DFT results

1. FN28Si14W7 (P-6): r2SCAN cell volume V (50 atoms) 538.5 Å³